Simulation summary

Ca2OTe (P4/nmm, tetragonal) was studied in DFT (r2SCAN), where its hole eff. mass (ab plane) equals 3.0 mₑ and its c-axis hole effective mass equals 0.33 mₑ.

ordered Cd0.75Hg0.25S0.75Te0.25 (Pmm2, orthorhombic) was studied in PBEsol+D3(BJ) (remark: doubtful: it includes the strain energy of another functional's geometry), where its formation energy from the elements equals -0.44 eV atom⁻¹.

Ba2Pt8As (Amm2) was studied in DFT (r2SCAN), where its density of states at the Fermi energy equals 0.46 per eV per atom.

La2MnIr3Si4 (P-4m2) was studied in DFT (r2SCAN) (remark: metallic, and in good metals electrons carry most of the heat), where its K/G equals 2.67, its speed of longitudinal sound waves equals 4.81 km s⁻¹, its shear sound velocity equals 2.40 km s⁻¹, its Debye sound velocity vD equals 2.69 km s⁻¹, its Debye temperature TD equals 307 K and its minimal lattice thermal conductivity (k_min) equals 0.78 W m⁻¹ K⁻¹.

Within DFT (r2SCAN), a (101)-oriented surface of Ag3Hg2Zn2 (I4/mmm, tetragonal) is found to have a surface formation energy of 0.76 J/m2.

Within DFT (r2SCAN), CaScAu4 (P4/mmm, tetragonal) is found to have an interband contribution to ε2 at 3 eV of 8.7 and an interband contribution to ε2 at 5 eV of 10.

Ba2Ni7F18 (P-1) was studied in r2SCAN+U, where its Ba root mean square displacement (1D RMSD) at 0 K equals 0.038 Å, its Ni root mean square displacement (1D RMSD) at 0 K equals 0.040 Å and its F root mean square displacement (1D RMSD) at 0 K equals 0.060 Å.

I41md NbP(001) on Fm-3m YN(100) was studied in r2SCAN+rVV10 with HSE06 band edges (remark: this method failed a lab check: a barrier's change between two metals on one substrate), where its n-type Schottky barrier equals 0.21 eV and its p-type Schottky barrier equals 0.86 eV.

Within DFT (r2SCAN), MgPd4PtSb (P4/mmm, tetragonal) is found to have a nearest-neighbour Pd–Sb distance of 2.65 Å, a nearest-neighbour Mg–Pd distance of 2.79 Å and a nearest-neighbour Pd–Pt distance of 2.79 Å.

Within r2SCAN+U, VO2 (C2/m, monoclinic) (for T = 600 K) is found to have a third-order force as a percentage of the second-order force for classical thermal displacements of 21, a percentage contribution of four-phonon processes to the scattering of heat-carrying phonons of 8 and a wave-like tunneling share of κL in percent of 6.

Within r2SCAN+rVV10 shifted to the HSE06 gap, C9H10AgNO3 (P21, monoclinic) is found to have an energy at which direct absorption first reaches 1 per micrometre of 4.60 eV, a theoretical absorption onset energy minus bandgap of 0.21 eV, an energy at which direct absorption first reaches 10 per micrometre of 4.77 eV, a direct absorption coefficient at 589 nm of 0.00 per μm and an ideal solar conversion efficiency of a 0.5 micron thick PV cell without phonon-assisted absorption of 0.0 %.

Mg2Cr3VS8 (R-3m) was studied in DFT (r2SCAN), where its magnetic moment at the Cr site equals 2.81 μ_B and its magnetic moment at the V site equals 1.76 μ_B.

Ni2InAuSn2 (P-4m2) was studied in SevenNet-l3i5 (machine-learned potential), where its lowest Γ-point phonon frequency excluding acoustic modes (imaginary reported as negative) equals 55.81 cm^-1.

Within r2SCAN+rVV10, FrAlBr4 (Pnma, orthorhombic) is found to have an average Bader charge of Fr of 0.88 e, an average Bader charge of Al of 2.37 e and an average Bader charge of Br of -0.81 e.

CdMoO2(PO4) (P21/c, monoclinic) was studied in r2SCAN+U shifted to the HSE06 gap, where its n∞ equals 1.96, its optical permittivity ε_opt equals 3.83, its index of refraction at 589 nm equals 2.01, its long-wavelength Δn equals 0.072, its Δn at 589 nm equals 0.081 and its Abbe number equals 22.

Within DFT (PBEsol), a (11-23)-oriented surface of Zr2NiAl3 (R-3m, rhombohedral) (non-spin-polarized) is found to have an E_vac − EF of 4.04 eV.